DFT results

GaNiPdTi (No. 216), neutral Pd vacancy defect, 32-atom cell
functional: r2SCAN
mean outward shift of the defect site's first shell of neighbours: -0.126 Å
largest shift of a host atom: 0.191 Å

ordered Sc3CSe1.5S0.5 (No. 12)
functional: r2SCAN
bulk modulus: 111 GPa

Ir4CoFe (No. 36)
functional: r2SCAN
states at the Fermi level: 0.85 per eV per atom

amorphous Hf58Sc23Si14Al5 oxynitride with 50% N
functional: r²SCAN+rVV10
remark: a learned potential made the glass
Cahill-Pohl minimum thermal conductivity at 300 K: 1.0 W/(m K)
Cahill-Pohl minimum thermal conductivity at high temperature: 1.2 W/(m K)
longitudinal speed of sound: 5.43 km/s
transverse speed of sound: 2.83 km/s